First-principles data

| formula | symmetry | system | method | μ_h (AMSET, 900 K) [cm² V⁻¹ s⁻¹] | second-best-axis μ_p at 900 K computed with AMSET [cm² V⁻¹ s⁻¹] | Fröhlich scattering fraction for holes in the impurity-free crystal at 900 K [%] | hole POP scattering rate at 900 K (undoped crystal) [per ps] | μ_h (p = 10¹⁹ cm⁻³, 900 K, AMSET) [cm² V⁻¹ s⁻¹] | p-type conductivity at p = 10¹⁹ cm⁻³ and 900 K (AMSET) [S/cm] |
|---|---|---|---|---|---|---|---|---|---|
| KBiTeSe | R3m, rhombohedral | temperature: 900, bands: hse06, carriers: holes, doping: 19 | AMSET without the carriers' screening of phonons (r2SCAN's bands fitted to HSE06's, with spin-orbit coupling) | 1 | 1 | 94 | 790.2 | 1 | 1 |